Crystal	Symmetry	Case	Theory	Result
ZrO2(101) (P42/nmc) with a Cs2GeF6(111) (Fm-3m) overlayer	-	-	r2SCAN+rVV10	work of separation per unit area 0.25 J/m2; minimum interfacial distance 3.02 angstrom; potential step due to the interface dipole -0.46 eV
apatite calcium fluoride phosphate	-	calculated at 300 K	DFT (r2SCAN)	CV 2.34 MJ/(m³ K)
half-Heusler ZrRhSb	-	point defect H_i, under the most favorable growth conditions for the defect	r2SCAN with HSE06 band edges	defect formation energy E^f for a mid-gap Fermi level 1.68 eV
YbCmSe3	Cmcm	-	r2SCAN+rVV10	total DOS at the Fermi energy calculated with SOC 0.73 per eV per atom
sodium yttrium bromide	P21/c, No. 14	-	r2SCAN+rVV10	vibrational free energy at 50 K 18 meV per atom; vibrational free energy at 100 K 11 meV per atom; vibrational free energy at 200 K -19 meV per atom; vibrational free energy at 298 K -61 meV per atom; vibrational free energy at 600 K -232 meV per atom; vibrational free energy at 1000 K -519 meV per atom
AgInSn	P42/mmc	-	DFT (PBEsol)	theoretical bandgap 0.0 eV
ScNi2B2	I4/mmm	-	DFT (r2SCAN)	density of electronic states at εF 0.60 per eV per atom
SrBi2O4(100) (C2/m) grown on B6P(10-11) (R-3m)	-	-	r2SCAN+rVV10 with HSE06 band edges	valence band offset (SrBi2O4 relative to B6P) -1.17 eV; conduction band offset (SrBi2O4 relative to B6P) -0.84 eV
RbKThCl6	P-31c	-	r2SCAN+rVV10	Vzz at the Rb nucleus 2.15 ×10²¹ V/m²; (Vxx − Vyy)/Vzz at the Rb site 0.00; absolute value of the nuclear quadrupole coupling constant of rubidium 6.95 MHz; frequency of the uppermost Rb NQR line 3.48 MHz; Vzz at the K nucleus 0.79 ×10²¹ V/m²; (Vxx − Vyy)/Vzz at the K site 0.00
ThAgSn2 intermetallic	I4/mmm, No. 139	-	Ziman's formula (on r2SCAN's electron-phonon coupling, with PBEsol's spin-orbit correction)	r2SCAN phonon-limited temperature coefficient of resistivity α at room temperature with any correction for spin-orbit coupling 0.343 % per K
V4SnC2Sb	P-6m2, No. 187	-	DFT (r2SCAN)	occupation n_3d per V atom 3.9; normalized first moment of the occupied V 3d projected density of states about EF -2.53 eV; occupation n_5s per Sn atom 1.4; normalized first moment of the occupied Sn 5s projected density of states about EF -7.84 eV; occupation n_5p per Sn atom 2.8; normalized first moment of the occupied Sn 5p projected density of states about EF -3.81 eV
SrAuF6 (strontium gold fluoride)	C2/m, No. 12	-	DFT (r2SCAN)	Au–F nearest-neighbor distance 1.91 angstrom; Sr–F nearest-neighbor distance 2.53 angstrom